{"compound": "amorphous Ta₂O₅–HfO₂–ZrO₂ (55 mol% Ta₂O₅, 26.4 mol% HfO₂, 18.6 mol% ZrO₂)", "method": "r2SCAN+rVV10", "remark": "a learned potential made the glass", "S_vib(300 K) [k_B per atom]": 2.43, "zero-point vibrational energy (ZPVE) [meV atom⁻¹]": 70.9}